{"compound": "CuCd2As2O8", "space_group": "P-1, triclinic", "method": "rev-vdW-DF2+U", "total magnetic moment per atom [μ_B/atom]": 0.08}